First-principles data

crystal; symmetry; functional; remark; result
Sc4CuAgAl2; P4/mmm; LDA; -; "unit-cell volume 145.0 Å³; number of atoms in the cell 8"
orthorhombic Hf3O4H4; Pmmn; r2SCAN; -; conventional cell volume (22 atoms) 197.1 Å³
orthorhombic Y2MgNi2; Cmmm; r2SCAN; -; "unit cell volume (10 atoms) 208.6 Å³; volume per atom 20.86 Å³"
monoclinic Rh2NiCu; Cm; PET-OMat-S (machine-learned potential); -; conventional cell volume (Z = 2) 102.7 Å³
rhombohedral KSn4P3O12; R3c; PBE; -; "cell volume V (hexagonal axes) 2225 Å³; number of formula units Z 6"
orthorhombic potassium triniobate; Cmcm; vdW-DF2; -; "unit cell volume 766.1 Å³; number of atoms in the cell 48; volume per atom 15.96 Å³"
TiGe2; Immm; PET-MAD-S 1.6 (machine-learned potential); doubtful: it relaxed to a cell whose proportions differ from the given one's by over 8%; unit cell volume (6 atoms) 95.13 Å³
CdHfO3; Cm; revPBE; -; "unit-cell volume 263.4 Å³; number of atoms in the cell 20; volume per atom 13.17 Å³"